DFT results

WMoTe2Se2 (P-6m2, No. 187), N-on-Te substitution
functional: r²SCAN+rVV10 with HSE06 band edges
number of unpaired electrons (q = 0): 1
number of unpaired electrons (q = -1): 0.00

AsSF (P2_1/m, No. 11), O-on-F substitution
functional: r²SCAN+rVV10 with HSE06 band edges
remark: further charges may be stable
number of unpaired electrons (q = 0): 1
number of unpaired electrons (q = -1): 0.00